Simulation summary

Q: What does r2SCAN+rVV10 give for C14H9ClN2O2S (P-1)?
A: The electron effective mass along [111] is 7.3 m₀ and the effective mass of electrons at an angle of 5° to the crystallographic b axis is 12 m₀.

Task: estimate the r2SCAN+rVV10 result for Rb₂(O₂)Br₂ (P3̄m1, No. 164).
Answer: in-plane (ab) electron effective mass 23 m₀

Task: estimate the r2SCAN+U result for CrF₂ (chromium difluoride) (P2₁/c, No. 14).
Answer: electron effective mass in a direction tilted 5 degrees from the c axis 2.3 m₀, effective mass of electrons along the crystallographic b axis 2.4 m₀ and effective electron mass at 5° to the a* axis 9.5 m₀

Q: What does r2SCAN+U+rVV10 give for cadmium manganese iodide (Cd₂MnI₆) (P3̄1m, No. 162)?
A: The in-plane (ab) electron effective mass is 0.63 m₀ and the electron effective mass along the c axis is 1.5 m₀.

Task: estimate the r2SCAN+rVV10 result for C₆H₁₄N₂O₁₀ (P1̄, No. 2).
Answer: electron effective mass at 12° from the a axis 3.3 m₀, electron effective mass along an axis tilted 15 degrees from [011̄] 7.4 m₀ and electron effective mass along an axis tilted 13 degrees from [011] 17 m₀

Task: estimate the r2SCAN+U result for calcium chromium fluoride (CaCrF₅) (C2/c, No. 15).
Answer: electron effective mass along the c axis 0.80 m₀ and effective mass of electrons along the crystallographic b axis 8.3 m₀

Q: What does r²SCAN give for sodium cadmium osmium oxide (Na₂Cd₂OsO₆) (C2/m, No. 12)?
A: The effective mass of electrons along the crystallographic b axis is 0.43 m₀, the electron effective mass at 3° from the a axis is 0.63 m₀ and the me* at 3° from the ab-plane normal is 8.5 m₀.

Task: estimate the r²SCAN result for sodium strontium lanthanum hydride (NaSrLaH₆) (P3, No. 143).
Answer: in-plane (ab) electron effective mass 1.3 m₀ and electron effective mass along the c axis 0.76 m₀

Q: What does r²SCAN give for ZnPdF5 (C2/c)?
A: The electron effective mass at 18° from the a axis is 1.6 m₀, the me* at 18° from the ab-plane normal is 1.8 m₀ and the effective mass of electrons along the crystallographic b axis is 2.2 m₀.

Task: estimate the r²SCAN result for Sr₂RhTeO₆ (C2/m, No. 12).
Answer: effective mass of electrons along the crystallographic b axis 14 m₀, electron effective mass in a direction tilted 5 degrees from the c axis 18 m₀ and effective electron mass at 5° to the a* axis 49 m₀

Task: estimate the r2SCAN+rVV10 result for ZrTe₅ (zirconium pentatelluride) (Cm, No. 8).
Answer: effective mass of electrons along the crystallographic b axis 0.12 m₀, electron effective mass along [100] 0.14 m₀ and conduction-band effective mass normal to the (001) plane 1.1 m₀

Task: estimate the r2SCAN+rVV10 result for C₁₃H₁₃NOS (Pc, No. 7).
Answer: effective mass of electrons along the crystallographic b axis 0.95 m₀, electron effective mass in a direction tilted 2 degrees from the c axis 3.6 m₀ and effective electron mass at 2° to the a* axis 38 m₀

Task: estimate the r2SCAN+rVV10 result for RbKSiTe₂S (C2/m, No. 12).
Answer: electron effective mass along an axis tilted 17 degrees from [101] 0.72 m₀, effective mass of electrons along the crystallographic b axis 0.76 m₀ and electron effective mass along an axis tilted 6 degrees from [101̄] 1.4 m₀

Task: estimate the r²SCAN result for strontium europium tantalum oxide (Sr₂EuTaO₆) (R3̄, No. 148).
Answer: in-plane (ab) electron effective mass 7.3 m₀ and electron effective mass along the c axis 8.5 m₀

Q: What does r2SCAN+U give for PbFeGe3O7(OH)2·H2O (P21/m)?
A: The electron effective mass along an axis tilted 9 degrees from [101] is 0.48 m₀, the electron effective mass along an axis tilted 3 degrees from [101̄] is 0.69 m₀ and the effective mass of electrons along the crystallographic b axis is 3.4 m₀.

Q: What does r2SCAN+rVV10 give for Rb₅As₂Br₂ (Cmce, No. 64)?
A: The effective mass of electrons along the crystallographic b axis is 1.3 m₀ and the electron effective mass along the c axis is 1.3 m₀.

Task: estimate the r²SCAN result for YbCd₄O(BO₃)₃ (Cm, No. 8).
Answer: electron effective mass along the c axis 18 m₀

Q: What does r²SCAN give for tialite (aluminium titanate)?
A: The electron effective mass along [100] is 1.8 m₀, the effective mass of electrons along the crystallographic b axis is 4.1 m₀ and the electron effective mass along the c axis is 4.2 m₀.

Task: estimate the r²SCAN result for Tb3CuGeSe7 (P63).
Answer: in-plane (ab) electron effective mass 0.72 m₀ and electron effective mass along the c axis 0.35 m₀

Q: What does r2SCAN+rVV10 give for C9H9N5O3 (Cc)?
A: The effective mass of electrons normal to the (100) plane is 9.8 m₀ and the electron effective mass along the c axis is 29 m₀.

Task: estimate the r²SCAN result for K₄P₂O₇ (tetrapotassium pyrophosphate) (P6₃/mmc, No. 194).
Answer: in-plane (ab) electron effective mass 0.65 m₀ and electron effective mass along the c axis 0.60 m₀

Q: What does r2SCAN+U+rVV10 give for manganese iron bromide (MnFeBr₄) (C2/m, No. 12)?
A: The effective mass of electrons along the crystallographic b axis is 0.81 m₀ and the electron effective mass along [100] is 7.7 m₀.

Task: estimate the r²SCAN result for TlSr2Al2F11 (I4/mmm).
Answer: in-plane (ab) electron effective mass 0.88 m₀ and electron effective mass along the c axis 33 m₀

Task: estimate the r2SCAN+rVV10 result for K2Se5 (P212121).
Answer: electron effective mass along the c axis 0.54 m₀, electron effective mass along [100] 1.3 m₀ and effective mass of electrons along the crystallographic b axis 1.4 m₀